Calculated properties

Task: estimate the r2SCAN+rVV10 result for KPHSe3 in C2/m.
Answer: principal EFG component Vzz at the K site 0.39 ×10²¹ V/m², asymmetry parameter η of the K EFG tensor 0.58, K quadrupolar coupling magnitude 0.562 MHz, position of the highest-frequency peak in the potassium NQR spectrum 0.296 MHz, principal EFG component Vzz at the P site -1.38 ×10²¹ V/m² and asymmetry parameter η of the P EFG tensor 0.47

Q: What does hybrid DFT (HSE06) give for KFePdO4 in P2/m?
A: The largest magnitude of the magnetisation integrated over one Fe-centred atomic sphere is 4.07 μ_B and the largest magnitude of the magnetisation integrated over one O-centred atomic sphere is 0.22 μ_B.

Q: What does r2SCAN+rVV10 give for C1 Ru2 Si1 Y1 in Cmcm, no. 63?
A: The rigidity modulus is 86 GPa and the Young's modulus is 225 GPa.

Task: estimate the Boltzmann equation in r2SCAN result for Cu3NiPd2O6 in Pmna (temperature: 300).
Answer: average frequency-normalised phonon linewidth at room temperature (Boltzmann transport, r2SCAN) 0.53 % and proportion of κL due to wave-like phonon tunnelling at room temperature (Boltzmann equation, r2SCAN) 1.07 %

Q: What does AM05 give for B2 RhAl in Pm-3m?
A: The electronic DOS in a window of about ±0.2 eV centered on the Fermi energy is 0.287 states/eV per atom and the average vF is 5.490 10⁵ m/s.

Task: estimate the DFT (r2SCAN) result for K4 S14 Ti3 in C2/c, no. 15.
Answer: electron eff. mass (15° off the (100) normal) 0.86 m₀ and electron m* at 15° relative to the c axis 24 m₀

Q: What does r2SCAN shifted to the HSE06 gap give for K2 O3 Te1 in P-3, no. 147?
A: The ordinary index no at 589 nm (E ⊥ c) is 1.79 and the RI at 589 nm (along c) is 1.68.

Q: What does r2SCAN+rVV10 give for Ag1 Pu1 Te3 Tl1 in Cmcm, no. 63?
A: The energy above the convex hull is 22 meV atom⁻¹, the E_coh is 3.51 eV atom⁻¹, the crystallographic density Dx is 8.30 g/cm3 and the E_form (SOC) is -0.699 eV atom⁻¹.

Q: What does DFT-PBEsol give for As4 Nb1 Ta1 in Cm, no. 8 (+1.5% [001] uniaxial strain)?
A: The strain energy per atom is 3.025 meV atom⁻¹ and the uniaxial normal stress (compression negative) is 3.635 GPa.

Q: What does DD-r2SCANH with spin-orbit coupling give for Li2ZnNb4O12 in P1?
A: The lowest direct band-to-band transition energy minus band gap in DD-r2SCANH is 0.04 eV.

Task: estimate the DFT-PBEsol result for Ba2 P1 in Fd-3m, no. 227 (remark: without LO-TO splitting).
Answer: maximum zone-center phonon frequency (no LO-TO splitting) 221 cm-1

Task: estimate the DD-RSH-CAM result for the W_i defect in Dy2 O3 in Ia-3, no. 206 (remark: further charges may be stable).
Answer: full width at half maximum of the emission band at room temperature for electron capture at charge +4 0.71 eV